Calculated properties

## tetragonal intermetallic Co5Ga8 in P4/mmm, No. 123
DFT-r2SCAN results
remark: not an altermagnet, but too close in energy to one to be ranked
current spin polarization along the optimal direction: 0.00 %
maximum altermagnetic splitting ΔE_max: 0.00 eV
avg. altermagnetic splitting ΔE_avg: 0.000 eV

## monoclinic BaCuB2O5 in C2, No. 5
r2SCAN+U results
remark: not an altermagnet
current spin polarization along the optimal direction: 0.00 %
maximum altermagnetic splitting ΔE_max: 0.00 eV
avg. altermagnetic splitting ΔE_avg: 0.000 eV